F6 Ge1 Pd1 (R-3) was studied in r2SCAN, where its average self-force constant of Pd equals 209 N/m, its average self-force constant of Ge equals 571 N/m and its average self-force constant of F equals 159 N/m.
The phosphorus self-interstitial in Mg2 P2 Zn1 (P3m1) was studied in HSE06, where its E(+/-) - E_VBM equals 0.70 eV and its E_CBM - E(+/-) equals 0.95 eV.
Within r2SCAN, Ti3Mo4 (I4/mmm) (+1.6% biaxial strain in the (001) plane) is found to have a lattice strain Δd/d_0 of the (001) planes of -1.396 %.
Within r2SCAN+rVV10, Tl5Br4F (I4/mmm) is found to have an atomic volume of 32.5 Å³ per atom.
Fe1 K1 S3 Zr1 (Cmcm) was studied in HSE06, where its computed bandgap E_g for a single spin orientation equals 1.73 eV.
Within r2SCAN+U, Cr1 O4 Ta1 (I41md) (300 K) is found to have a lattice thermal conductivity of 16 W/(m·K), a lattice thermal conductivity κ_l in the absence of isotopic disorder of 16 W/(m·K), a phonon thermal conductivity κ_ph in grains of size 100 nm of 8.2 W/(m·K), a lattice heat diffusivity of 5.6 mm²/s, a volumetric heat capacity at constant volume of 2.78 MJ/(m³ K) and a C_v-weighted anharmonic phonon linewidth as % of frequency of 1.2.
Within r2SCAN, Hf2 Li2 Mn1 Se6 (C2/m) is found to have an average Bader volume per Li atom of 3.9 Å^3, an average Bader volume per Mn atom of 12.4 Å^3, an average Bader volume per Hf atom of 13.1 Å^3 and an average Bader volume per Se atom of 33.0 Å^3.
Holes in S3 Sr1 (P-421m) was studied in HSE06 with spin–orbit coupling, where its (S²σ/τ)_max at T = 300 K equals 25 ×10¹⁰ W/(m K² s), its (S²σ/τ)_max at T = 600 K equals 55 ×10¹⁰ W/(m K² s) and its (S²σ/τ)_max at T = 900 K equals 68 ×10¹⁰ W/(m K² s).
A random alloy of Ta5Si1.5Ge1.5 (I4/mcm) was studied in r2SCAN, where its formation enthalpy equals -0.54 eV/atom.
Within r2SCAN, Ca2 O8 Ru3 (C2/m) (remark: without LO-TO splitting) is found to have a highest-frequency Γ mode without LO–TO splitting of 636 1/cm.
Br2 H6 S1 Se1 (R3m) was studied in rev-vdW-DF2 (remark: doubtful), where its harmonic average of the effective mass of holes over crystal directions equals 0.776 mₑ.
Al1 Au1 Ca1 Mg1 (C2/m) was studied in r2SCAN, where its R at λ = 450 nm equals 58 %, its R at λ = 550 nm equals 57 %, its R at λ = 633 nm equals 58 % and its R at λ = 650 nm equals 59 %.